First-principles data

Compound & Symmetry & Theory & Calculated band gap [eV] \\
\hline
Sc$_4$Co$_3$Rh & Pmmm & r2SCAN & 0.0 \\